Computed values

Task: estimate the r2SCAN+rVV10 result for InTe in R3̄m, #166.
Answer: vibrational entropy (50 K) 20.6 J/(mol K), vibrational entropy (100 K) 43.6 J/(mol K), vibrational entropy (200 K) 74.2 J/(mol K), vibrational entropy (298 K) 93.4 J/(mol K), vibrational entropy (600 K) 127.8 J/(mol K) and vibrational entropy (1000 K) 153.0 J/(mol K)
In the lab, InTe (I4/mcm) shows a standard entropy of 105.7 J/(mol K) (298 K).